First-principles data

r2SCAN+rVV10, harmonic predicts that the magnesium mercury telluride Mg₃HgTe₄ (space group P4̄3m) has a ratio of the lowest phonon gap's upper edge to its lower (1 if there is no gap) by r2SCAN of 1.73, a zero-point energy by r2SCAN of 26.3 meV per atom and a vibrational entropy at 298 K by r2SCAN of 335.2 J/(mol K). Experimentally, CdGa2S4 (I-4) has a standard entropy of 226.1 J/(mol K) (298 K, heat capacity integration). r2SCAN, harmonic predicts that defect chalcopyrite cadmium thiogallate (CdGa2S4) (space group I4̄) (element: Cd) has a ratio of the lowest phonon gap's upper edge to its lower (1 if there is no gap) by r2SCAN of 1.2, a zero-point energy by r2SCAN of 40.1 meV per atom, a vibrational entropy at 298 K by r2SCAN of 211.4 J/(mol K), a mean frequency of Cd's vibrations by r2SCAN of 99 cm⁻¹, a mean force constant of Cd by r2SCAN of 95 N/m and a root-mean-square displacement of Cd along one axis at 0 K by r2SCAN of 0.0454 Å. r2SCAN+rVV10, harmonic predicts that the platinum tin silicide PtSnSi (space group R3̄m) has a ratio of the lowest phonon gap's upper edge to its lower (1 if there is no gap) by r2SCAN of 1.81, a zero-point energy by r2SCAN of 31.9 meV per atom and a vibrational entropy at 298 K by r2SCAN of 107.1 J/(mol K). r2SCAN+rVV10, harmonic predicts that Sr3CuGe2 (space group Pnma) has a ratio of the lowest phonon gap's upper edge to its lower (1 if there is no gap) by r2SCAN of 1, a zero-point energy by r2SCAN of 20.8 meV per atom and a vibrational entropy at 298 K by r2SCAN of 253.2 J/(mol K). r2SCAN+rVV10, harmonic gives the silver scandium sulfide AgScS₂ (space group P3̄m1) (element: Ag) a ratio of the lowest phonon gap's upper edge to its lower (1 if there is no gap) by r2SCAN of 1, a zero-point energy by r2SCAN of 34.3 meV per atom, a vibrational entropy at 298 K by r2SCAN of 135.6 J/(mol K), a mean frequency of Ag's vibrations by r2SCAN of 59 cm⁻¹, a mean force constant of Ag by r2SCAN of 29 N/m and a root-mean-square displacement of Ag along one axis at 0 K by r2SCAN of 0.0562 Å. r2SCAN, harmonic predicts that In₅As₃Se₃ (space group P31m) has a ratio of the lowest phonon gap's upper edge to its lower (1 if there is no gap) by r2SCAN of 1.09, a zero-point energy by r2SCAN of 25.4 meV per atom and a vibrational entropy at 298 K by r2SCAN of 442 J/(mol K). r2SCAN, harmonic predicts that Ba₂As₇Br (space group P2₁/m) has a ratio of the lowest phonon gap's upper edge to its lower (1 if there is no gap) by r2SCAN of 1.07, a zero-point energy by r2SCAN of 24.3 meV per atom and a vibrational entropy at 298 K by r2SCAN of 426 J/(mol K). r2SCAN+rVV10, harmonic predicts that Li4Sn (space group I4/m) has a ratio of the lowest phonon gap's upper edge to its lower (1 if there is no gap) by r2SCAN of 1.22, a zero-point energy by r2SCAN of 45.2 meV per atom and a vibrational entropy at 298 K by r2SCAN of 133.0 J/(mol K). r2SCAN, harmonic predicts that Li₁₃Cr₃Mn₂Si₁₀HF₁₀ (space group P4/mmm) has a ratio of the lowest phonon gap's upper edge to its lower (1 if there is no gap) by r2SCAN of 1.01, a zero-point energy by r2SCAN of 60.9 meV per atom, a vibrational entropy at 298 K by r2SCAN of 725 J/(mol K) and a harmonic heat capacity per volume at 298 K by r2SCAN of 3.35 MJ/(m³·K). r2SCAN, harmonic predicts that RbAgPS₃ (space group C2/m) has a ratio of the lowest phonon gap's upper edge to its lower (1 if there is no gap) by r2SCAN of 1.14, a zero-point energy by r2SCAN of 39.2 meV per atom and a vibrational entropy at 298 K by r2SCAN of 215.4 J/(mol K). r2SCAN, harmonic predicts that Cd15ZnO16 (space group Im-3m) (element: Zn) has a ratio of the lowest phonon gap's upper edge to its lower (1 if there is no gap) by r2SCAN of 1, a zero-point energy by r2SCAN of 42.5 meV per atom, a vibrational entropy at 298 K by r2SCAN of 896 J/(mol K), a mean frequency of Zn's vibrations by r2SCAN of 132 cm⁻¹, a mean force constant of Zn by r2SCAN of 78 N/m and a root-mean-square displacement of Zn along one axis at 0 K by r2SCAN of 0.0467 Å. r2SCAN, harmonic gives the magnesium aluminum oxide MgAl₆O₁₀ (space group Cm) a ratio of the lowest phonon gap's upper edge to its lower (1 if there is no gap) by r2SCAN of 1, a zero-point energy by r2SCAN of 90.7 meV per atom and a vibrational entropy at 298 K by r2SCAN of 189 J/(mol K).